First-principles data

We ran r²SCAN on Be2Al6O11 (P21) and found that its unit cell volume (Z = 16) is 2514 Å³.

We ran PBE on AlB$_5$N$_6$ (P3m1) and found that its cell volume V (12 atoms) is 80.56 Å³ and its volume per atom is 6.713 Å³.

When Hf$_2$MgC (hafnium magnesium carbide) (Cmcm) is calculated with r²SCAN, the cell volume (16 atoms) is 280.3 Å³.

When Cs2RbTaS2Se2 (No. 3) is calculated with HSE06, the volume of the conventional unit cell is 618.4 Å³ and the number of formula units Z is 2.

When TlAuS$_2$ (thallium gold sulfide) (Cmcm) is calculated with r²SCAN, the unit cell volume is 463.2 Å³, the number of atoms in the cell is 16 and the volume per atom is 28.95 Å³.

When Co$_{10}$Al$_3$B$_8$ (cobalt aluminum boride) (Immm) is calculated with r²SCAN, the unit cell volume (42 atoms) is 365.4 Å³ and the volume per atom is 8.700 Å³.

When calcium fluoride (Pmc2$_1$) is calculated with PET-OMAD-S (machine-learned potential), the unit cell volume is 83.71 Å³ and the number of formula units Z is 2.

We ran r²SCAN+rVV10 on ScSbF6 (P42/mcm) and found that its conventional cell volume (16 atoms) is 207.7 Å³.

When Ca$_2$CdSnH$_8$ (calcium cadmium tin hydride) (P4mm) is calculated with PBE+D3(BJ), the volume of the unit cell (12 atoms) is 144.7 Å³.

We ran PBEsol on CaPdNi intermetallic (Imma) and found that its conventional cell volume is 198.2 Å³ and its number of atoms in the cell is 12.

We ran SevenNet-0 (machine-learned potential) on CoPt$_2$NiAl$_4$ intermetallic (Pm) and found that its unit cell volume is 111.7 Å³ and its number of formula units Z is 1.

We ran MACE-MPA-0 (machine-learned potential) on YZr3N4 (Pm-3m) and found that its cell volume V is 101.8 Å³ and its number of atoms in the cell is 8.

We ran CHGNet 0.3.0 (machine-learned potential) on PdIn intermetallic (P2$_1$3) and found that its unit-cell volume is 148.4 Å³ and its number of formula units Z is 4.

We ran PBE on Cs$_2$AgScCl$_6$ (cesium silver scandium chloride) (P$\bar{3}$m1) and found that its cell volume V is 313.4 Å³, its number of atoms in the cell is 10 and its volume per atom is 31.34 Å³.

When CeIr$_2$BeSi (cerium iridium beryllium silicide) (P4/nmm) is calculated with PBE, the unit-cell volume is 162.9 Å³ and the number of formula units Z is 2.

When IrCu intermetallic (P$\bar{6}$m2) is calculated with PBE, the unit-cell volume is 27.06 Å³, the number of atoms in the cell is 2 and the volume per atom is 13.53 Å³.

When InAsSe (Pm) is calculated with r²SCAN+rVV10, the unit cell volume (6 atoms) is 182.6 Å³.

When AlB$_3$N$_4$ (P$\bar{4}$3m) is calculated with PBE, the conventional cell volume is 56.51 Å³, the number of atoms in the cell is 8 and the volume per atom is 7.064 Å³.

We ran r²SCAN+rVV10 on BiCuHgOSe2 (No. 11) and found that its volume of the unit cell is 240.8 Å³, its number of atoms in the cell is 12 and its volume per atom is 20.07 Å³.

When GaBAs2 (P-4m2) is calculated with r²SCAN, the volume of the conventional unit cell (Z = 1) is 71.88 Å³.

We ran r²SCAN+rVV10 on SrSnSO$_6$ (P312) and found that its cell volume V is 114.2 Å³, its number of atoms in the cell is 9 and its volume per atom is 12.69 Å³.

We ran PBEsol on melilite-type Be$_2$Y$_2$SiO$_7$ and found that its conventional cell volume is 250.1 Å³, its number of atoms in the cell is 24 and its volume per atom is 10.42 Å³.

When ZrTaRu (I4mm) is calculated with r²SCAN+SOC, the unit-cell volume is 106.1 Å³, the number of formula units Z is 2 and the volume per atom is 17.68 Å³.

We ran PBEsol on Li2CrO4 (Cmcm) and found that its volume of the unit cell (Z = 4) is 298.0 Å³.